Sc2Ni6P5 (I4/mmm, no. 139) by DFT-r2SCAN → reflectance at a wavelength of 450 nm 43 %, reflectance at a wavelength of 550 nm 45 %, reflectance at a wavelength of 633 nm 51 %, reflectance at a wavelength of 650 nm 52 %
HfAu (P4/nmm, no. 129) by DFT-r2SCAN → reflectance at a wavelength of 450 nm 54 %, reflectance at a wavelength of 550 nm 48 %, reflectance at a wavelength of 633 nm 47 %, reflectance at a wavelength of 650 nm 48 %
ScNiPt2 (P4/mmm, no. 123) by DFT-r2SCAN → reflectance at a wavelength of 450 nm 62 %, reflectance at a wavelength of 550 nm 59 %, reflectance at a wavelength of 633 nm 58 %, reflectance at a wavelength of 650 nm 58 %
HfTa5Mo6 (Immm, no. 71) by DFT-r2SCAN → reflectance at a wavelength of 450 nm 47 %, reflectance at a wavelength of 550 nm 49 %, reflectance at a wavelength of 633 nm 52 %, reflectance at a wavelength of 650 nm 54 %
EuIr2Ge2 (I4/mmm) by DFT-r2SCAN → reflectance at a wavelength of 450 nm 38 %, reflectance at a wavelength of 550 nm 43 %, reflectance at a wavelength of 633 nm 47 %, reflectance at a wavelength of 650 nm 48 %
BiMn2PtO8 (Cmmm, no. 65) by r2SCAN+U → reflectance at a wavelength of 450 nm 28 %, reflectance at a wavelength of 550 nm 24 %, reflectance at a wavelength of 633 nm 22 %, reflectance at a wavelength of 650 nm 22 %
LaZn2Ga5 (Immm) by DFT-r2SCAN → reflectance at a wavelength of 450 nm 71 %, reflectance at a wavelength of 550 nm 73 %, reflectance at a wavelength of 633 nm 74 %, reflectance at a wavelength of 650 nm 74 %
AgSc6S4 (Cmcm, no. 63) by DFT-r2SCAN → reflectance at a wavelength of 450 nm 36 %, reflectance at a wavelength of 550 nm 47 %, reflectance at a wavelength of 633 nm 56 %, reflectance at a wavelength of 650 nm 56 %
Zr2CuAu (Pmma, no. 51) by DFT-r2SCAN → reflectance at a wavelength of 450 nm 60 %, reflectance at a wavelength of 550 nm 57 %, reflectance at a wavelength of 633 nm 52 %, reflectance at a wavelength of 650 nm 51 %
CuSeS (Pmn21, no. 31) by DFT-r2SCAN → reflectance at a wavelength of 450 nm 30 %, reflectance at a wavelength of 550 nm 20 %, reflectance at a wavelength of 633 nm 21 %, reflectance at a wavelength of 650 nm 24 %
Ca3PdPt8 (R-3m, no. 166) by DFT-r2SCAN → reflectance at a wavelength of 450 nm 54 %, reflectance at a wavelength of 550 nm 63 %, reflectance at a wavelength of 633 nm 64 %, reflectance at a wavelength of 650 nm 65 %
TiTaV4 (F-43m) by DFT-r2SCAN → reflectance at a wavelength of 450 nm 60 %, reflectance at a wavelength of 550 nm 67 %, reflectance at a wavelength of 633 nm 64 %, reflectance at a wavelength of 650 nm 63 %
Sb3O2S3 (I4/mmm) by r2SCAN+rVV10 → reflectance at a wavelength of 450 nm 33 %, reflectance at a wavelength of 550 nm 43 %, reflectance at a wavelength of 633 nm 48 %, reflectance at a wavelength of 650 nm 50 %
Co3Ga (I4/mmm, no. 139) by DFT-r2SCAN → reflectance at a wavelength of 450 nm 49 %, reflectance at a wavelength of 550 nm 60 %, reflectance at a wavelength of 633 nm 62 %, reflectance at a wavelength of 650 nm 63 %
TaNb14In (P4/mmm) by DFT-r2SCAN → reflectance at a wavelength of 450 nm 52 %, reflectance at a wavelength of 550 nm 59 %, reflectance at a wavelength of 633 nm 67 %, reflectance at a wavelength of 650 nm 68 %
ScCu9In2 (R-3m) by DFT-r2SCAN → reflectance at a wavelength of 450 nm 64 %, reflectance at a wavelength of 550 nm 66 %, reflectance at a wavelength of 633 nm 68 %, reflectance at a wavelength of 650 nm 67 %
Cu2HgSnS4 (I-42m) by DFT-r2SCAN → reflectance at a wavelength of 450 nm 24 %, reflectance at a wavelength of 550 nm 25 %, reflectance at a wavelength of 633 nm 27 %, reflectance at a wavelength of 650 nm 28 %
YMg2Cu2 (I4/mmm, no. 139) by DFT-r2SCAN → reflectance at a wavelength of 450 nm 57 %, reflectance at a wavelength of 550 nm 65 %, reflectance at a wavelength of 633 nm 66 %, reflectance at a wavelength of 650 nm 67 %
ScWB4 (P6/mmm, no. 191) by DFT-r2SCAN → reflectance at a wavelength of 450 nm 53 %, reflectance at a wavelength of 550 nm 54 %, reflectance at a wavelength of 633 nm 58 %, reflectance at a wavelength of 650 nm 59 %
Y6Ga2S3 (C2/m, no. 12) by DFT-r2SCAN → reflectance at a wavelength of 450 nm 36 %, reflectance at a wavelength of 550 nm 41 %, reflectance at a wavelength of 633 nm 45 %, reflectance at a wavelength of 650 nm 45 %
Ta2NbAlB8 (P6/mmm, no. 191) by DFT-r2SCAN → reflectance at a wavelength of 450 nm 48 %, reflectance at a wavelength of 550 nm 54 %, reflectance at a wavelength of 633 nm 62 %, reflectance at a wavelength of 650 nm 62 %
NiIrZnIn (F-43m, no. 216) by DFT-r2SCAN → reflectance at a wavelength of 450 nm 51 %, reflectance at a wavelength of 550 nm 54 %, reflectance at a wavelength of 633 nm 57 %, reflectance at a wavelength of 650 nm 57 %
LaCuGa2Al (I-4m2, no. 119) by DFT-r2SCAN → reflectance at a wavelength of 450 nm 52 %, reflectance at a wavelength of 550 nm 56 %, reflectance at a wavelength of 633 nm 52 %, reflectance at a wavelength of 650 nm 53 %
MgZrZn17 (R3m, no. 160) by DFT-r2SCAN → reflectance at a wavelength of 450 nm 69 %, reflectance at a wavelength of 550 nm 66 %, reflectance at a wavelength of 633 nm 63 %, reflectance at a wavelength of 650 nm 63 %
Zr2B (Cmcm, no. 63) by DFT-r2SCAN → reflectance at a wavelength of 450 nm 43 %, reflectance at a wavelength of 550 nm 49 %, reflectance at a wavelength of 633 nm 54 %, reflectance at a wavelength of 650 nm 54 %
Y2PdCu (P4/mmm, no. 123) by DFT-r2SCAN → reflectance at a wavelength of 450 nm 33 %, reflectance at a wavelength of 550 nm 44 %, reflectance at a wavelength of 633 nm 54 %, reflectance at a wavelength of 650 nm 56 %
LaSc2Rh (P4/mmm, no. 123) by DFT-r2SCAN → reflectance at a wavelength of 450 nm 57 %, reflectance at a wavelength of 550 nm 62 %, reflectance at a wavelength of 633 nm 61 %, reflectance at a wavelength of 650 nm 61 %
LaRhIn (C2/m) by DFT-r2SCAN → reflectance at a wavelength of 450 nm 45 %, reflectance at a wavelength of 550 nm 51 %, reflectance at a wavelength of 633 nm 53 %, reflectance at a wavelength of 650 nm 53 %
Zn2Ga (Fd-3m) by DFT-r2SCAN → reflectance at a wavelength of 450 nm 89 %, reflectance at a wavelength of 550 nm 90 %, reflectance at a wavelength of 633 nm 90 %, reflectance at a wavelength of 650 nm 90 %
BaPd2Ge3 (Cmcm, no. 63) by DFT-r2SCAN → reflectance at a wavelength of 450 nm 46 %, reflectance at a wavelength of 550 nm 52 %, reflectance at a wavelength of 633 nm 55 %, reflectance at a wavelength of 650 nm 56 %
BaSr4In2 (R-3m, no. 166) by DFT-r2SCAN → reflectance at a wavelength of 450 nm 37 %, reflectance at a wavelength of 550 nm 50 %, reflectance at a wavelength of 633 nm 51 %, reflectance at a wavelength of 650 nm 51 %
Y2Pd9Zn (P4/mmm) by DFT-r2SCAN → reflectance at a wavelength of 450 nm 58 %, reflectance at a wavelength of 550 nm 51 %, reflectance at a wavelength of 633 nm 46 %, reflectance at a wavelength of 650 nm 46 %